Simulation summary

1. monoclinic europium phosphate: r2SCAN+D3 elastic constant C33 204 GPa, elastic constant C44 55.5 GPa, elastic constant C66 53.3 GPa